Computed values

With PET-OMat-S (machine-learned potential), we obtain for Au2InBi2 in P21/m a unit-cell volume of 268.7 Å³ and a number of formula units Z of 2.